1. Na-Mg-Cd compound Na2MgCd [No. 194]: RPBE unit cell volume 244.4 Å³, number of formula units Z 2, volume per atom 30.54 Å³
2. Ti4CdAu [Pmmn]: MACE-MPA-0 (machine-learned potential) cell volume V 211.6 Å³, number of atoms in the cell 12
3. thallium magnesium bismuth bromide TlMgBiBr6 [No. 149]: HSE06 unit cell volume 331.6 Å³, number of formula units Z 1
4. La3ScGe3 [Pnma]: r2SCAN cell volume 823.8 Å³, number of formula units Z 4
5. tantalum chromium aluminum carbide Ta2Cr2AlC3 [No. 194]: MACE-MPA-0 (machine-learned potential) cell volume V (Z = 2) 180.1 Å³
6. Sr2PtTeO6 [No. 87]: MACE-MPA-0 (machine-learned potential) cell volume 280.9 Å³, number of atoms in the cell 20
7. SnSi3C4 [No. 156]: PBE unit cell volume 95.10 Å³, number of formula units Z 1
8. Ba4Mn3Po(PO4)8 [P-1]: r²SCAN+U volume of the unit cell 659.5 Å³, number of atoms in the cell 48
9. ScMg2TaS6 [Fm-3m]: PET-OMAD-S (machine-learned potential) unit cell volume 889.0 Å³, number of formula units Z 4, volume per atom 22.22 Å³
10. thulium iridium boride TmIr3B2 [No. 191]: r2SCAN cell volume 79.14 Å³, number of formula units Z 1
11. barium lanthanum copper oxide BaLa2CuO5 [No. 108]: r²SCAN+U cell volume V 551.9 Å³, number of formula units Z 4
12. HgGaSe [P3m1]: r2SCAN cell volume (Z = 2) 169.9 Å³
13. KNdGeS4 [No. 4]: r2SCAN cell volume V 372.3 Å³, number of formula units Z 2
14. CuInAlGa3O8 [No. 160]: r2SCAN unit cell volume (hexagonal axes, 42 atoms) 444.6 Å³
15. In2CS [R3m]: PET-OMat-S (machine-learned potential) volume of the unit cell (hexagonal axes) 257.4 Å³, number of formula units Z 3
16. In4TeSe2S [Cm]: HSE06+D3(BJ) conventional cell volume (16 atoms) 461.6 Å³
17. Mg2SnZnO4 [Pmm2]: r²SCAN+rVV10 conventional cell volume 94.04 Å³, number of atoms in the cell 8, volume per atom 11.76 Å³
18. thallium pyrovanadate [No. 164]: r2SCAN unit cell volume 237.5 Å³, number of atoms in the cell 13, volume per atom 18.27 Å³
19. Cs3Pr2NdSe6 [C2/m]: r²SCAN+rVV10 unit-cell volume 829.2 Å³, number of atoms in the cell 24
20. KIrTeSe [No. 12]: r2SCAN volume of the conventional unit cell 407.8 Å³, number of formula units Z 4
21. Si3CGe2 [No. 44]: GFN1-xTB (tight binding) unit-cell volume (Z = 2) 218.7 Å³, volume per atom 18.22 Å³
22. cobalt copper beryllium silicide Co3CuBeSi3 [No. 146]: r2SCAN unit cell volume (hexagonal axes, 24 atoms) 251.8 Å³
23. Sc5NO5 [No. 12]: r2SCAN unit cell volume 255.6 Å³, number of formula units Z 2, volume per atom 11.62 Å³
24. Zn3AgCu2 [P4/mmm]: HISS+SOC (remark: doubtful: it relaxed to a cell whose proportions differ from the given one's by over 8%) conventional cell volume 83.18 Å³, number of formula units Z 1